Computed values

We ran DFT (PBEsol) on V2Ga3 (C2/m) and found that its cell volume V (Z = 2) is 140.8 Å³.

We ran HSE06 hybrid DFT on CaMg5La4 (P2/m) and found that its cell volume V (10 atoms) is 318.8 Å³.